Calculated properties

Compound	Space group	Case	Method	Remark	Result
Ga$_{7}$Al$_{3}$	P$\bar{1}$, no. 2	-	r²SCAN	-	computed band gap 0.0 eV
HfS2	R-3m	at 0.5 GPa	r2SCAN+D3(BJ)	-	lowest optical phonon at the zone centre (negative if imaginary) 159.5 cm⁻¹
Sr$_{2}$GaTaO$_{6}$	I4/m, no. 87	point defect Cr$_{Ta}$, growth conditions giving the lowest defect formation energy	r2SCAN with HSE06 band edges	-	formation energy with Fermi level at valence band top (charge -1) 2.88 eV; formation energy with Fermi level at valence band top (charge -2) 5.50 eV; formation energy with Fermi level at valence band top (charge -3) 11.45 eV
YPt$_{5}$Si$_{2}$	Immm, no. 71	-	r²SCAN	-	states at Fermi level with spin-orbit coupling 0.42 per eV per atom; cohesive energy with spin-orbit coupling 5.82 eV/atom
NaNbS$_{2}$	P6$_{3}$/mmc, no. 194	(10$\bar{1}$0) surface plane, terminated by a half-occupied layer of NaNb over S	r²SCAN	-	outer atoms move out from slab middle (Na) -0.03 Å; outer atoms move out from slab middle (Nb) -0.28 Å
PtAu$_{8}$	I4/mmm, no. 139	-	MACE-MPA-0 (machine-learned potential)	-	lowest optical phonon at the zone centre (negative if imaginary) 62.67 cm⁻¹
Fm$\bar{3}$m MgO(100) on top of Fm$\bar{3}$m Pd(100)	-	-	r2SCAN+rVV10	an idealized interface; this method failed its lab check	inverse interface capacitance with relaxed ions -0.8 m²/F; added equivalent oxide thickness with relaxed ions -0.3 Å
CrPd$_{5}$Ag$_{2}$	I4/mmm, no. 139	-	r²SCAN	-	resistivity times mean free path along worst axis 20.0 ×10⁻¹⁶ Ω m²